Compound  Theory  Work of separation [J/m²]  Shortest distance across [Å]  Contact potential [eV]
AuSn4(010)/hafnium diboride (10-11) interface  r2SCAN+rVV10  1.89  2.33  -0.06